Calculated properties

hybrid DFT (HSE06) run on hexagonal titanium cobalt boride (TiCo₃B₂) in P6/mmm, no. 191 (remark: other calculations of this phase find no net moment) finished: net magnetic moment = 1.53 μB/formula unit